Task: estimate the PBE+U result for NaHgVO4 in Cmcm.
Answer: conventional cell volume (28 atoms) 430.1 Å³

Task: estimate the HISS result for Hf4Mn3Ir in Pmmm.
Answer: unit cell volume 130.0 Å³ and number of atoms in the cell 8

Task: estimate the r2SCAN+U result for LiGeSbO4 in P1.
Answer: volume of the unit cell (Z = 1) 99.89 Å³

Q: What does PET-OMAD-S+D3(BJ) (machine-learned potential) give for tetragonal calcium titanium trioxide perovskite?
A: The volume of the conventional unit cell is 216.1 Å³, the number of formula units Z is 4 and the volume per atom is 10.81 Å³.

Task: estimate the MACE-MPA-0 (machine-learned potential) result for In5B2P5As2 in Imm2.
Answer: volume of the unit cell (28 atoms) 634.8 Å³

Q: What does HSE give for ZnHg4S4Te in I-4?
A: The unit cell volume (20 atoms) is 523.6 Å³.

Q: What does GGA-PBEsol give for TaPt in Pmma?
A: The cell volume V is 63.78 Å³ and the number of atoms in the cell is 4.

Task: estimate the GGA-PBEsol result for ZrCoNi2Al4 in P4/mmm.
Answer: volume of the unit cell (Z = 1) 107.8 Å³

Task: estimate the r2SCAN+rVV10 result for ordered ZnGa0.5Al0.5 in R3m.
Answer: unit cell volume (hexagonal axes, 12 atoms) 184.1 Å³

Q: What does MACE-MPA-0 (machine-learned potential) give for ZrNbGe in I4/mmm?
A: The unit cell volume (Z = 4) is 225.9 Å³.

Task: estimate the GGA-PBEsol result for SnAu2Ag4In5 in Cm.
Answer: cell volume 494.5 Å³ and number of atoms in the cell 24

Task: estimate the HISS result for Ga7PSb6 in I-4m2.
Answer: conventional cell volume 756.2 Å³, number of atoms in the cell 28 and volume per atom 27.01 Å³

Task: estimate the GGA-PBEsol result for α-Ga2O3 in R-3c.
Answer: unit cell volume (hexagonal axes) 291.8 Å³ and number of atoms in the cell 30

Q: What does r2SCAN+rVV10 give for AuTaSbS5 in P-1?
A: The volume of the unit cell is 1497 Å³, the number of formula units Z is 8 and the volume per atom is 23.39 Å³.

Task: estimate the GGA-PBEsol result for AgSn2InTe4 in P2/m.
Answer: volume of the conventional unit cell 224.9 Å³ and number of atoms in the cell 8

Task: estimate the r2SCAN+rVV10 result for BaPt2BiSb in P2_1/m.
Answer: unit cell volume 248.5 Å³ and number of atoms in the cell 10